[DFT (r2SCAN)] InGaSe2 in I4/mcm, on the lattice of InGaTe2 (remark: without LO-TO splitting): maximum zone-center phonon frequency (no LO-TO splitting) = 249 cm⁻¹
[DFT (r2SCAN)] Mg5Pd6Ga in Immm, no. 71: Im ε_inter at ħω = 3 eV = 6.0, Im ε_inter at ħω = 5 eV = 4.9
[hybrid DFT (HSE06)] thallous dihydrogen phosphate in P21/c, no. 14, (100) surface, top layer a half layer of H, then O, from the bulk band edges: surface ionization potential = 7.84 eV
[DFT (r2SCAN)] AgCu2AsTe4 in Pmn21, no. 31: lowest optical-branch frequency at the BZ center (negative for an imaginary mode) = 31.53 cm⁻¹
[DFT (LDA)] ordered Ga0.875Al0.125Se0.625S0.375 in P3m1, no. 156, under +4.5% shear between [1-100] and [11-20]: computed direct gap E_g,dir = 1.113 eV
[r2SCAN+U shifted to the HSE06 gap] ZnNiGeO4 in Cmcm, no. 63: lowest photon energy with direct absorption coefficient α_dir ≥ 1 μm⁻¹ = 4.09 eV, computed absorption onset energy minus bandgap = 0.53 eV, lowest photon energy with direct absorption coefficient α_dir ≥ 10 μm⁻¹ = 4.91 eV, optical absorption coefficient for vertical transitions at a wavelength of 589 nm = 0.00 per μm, ideal solar conversion efficiency of a 0.5 micron thick PV cell without phonon-assisted absorption = 0.0 %
[DFT (PBEsol)] Al2GeS in I-42d, no. 122, (110) surface, 7.9 Å slab: CBM depth below vacuum = 4.36 eV
[DFT (r2SCAN)] YScCu3 in Cmcm, no. 63: B_0 = 88 GPa
[DFT (r2SCAN)] Pd4AuAl in C2/m, no. 12: ħω_p = 5.16 eV, √⟨v_F²⟩ = 6.41 ×10⁵ m/s, ρλ = 12.4 ×10⁻¹⁶ Ω m², lowest Drude plasma frequency = 4.78 eV, largest principal plasma frequency = 5.35 eV, resistivity × MFP along the best axis = 11.5 ×10⁻¹⁶ Ω m²
[DFT (r2SCAN)] ordered ZnSnAsP0.5Sb0.5 in P1, no. 1: cell volume per atom = 26.0 Å^3/atom
[r2SCAN+rVV10] tantalum gallium oxide glass (Ta0.94Ga0.06O2.44) (remark: a learned potential made the glass): mass density ρ_m = 7.12 g/cm³
[r2SCAN+rVV10] Pb (001) deposited on LaPO4 (010): metal–substrate distance = 2.46 Å